Calculated properties

| Crystal | Symmetry | Theory | Result |
|---|---|---|---|
| PtNi₂Fe₄ | P4/mmm, no. 123 | DFT-r2SCAN | total spin moment 13.35 μB/formula unit |
| Sr2ZnMoO6 | I4/m | DFT-r2SCAN | total magnetic moment 0.00 μB/formula unit |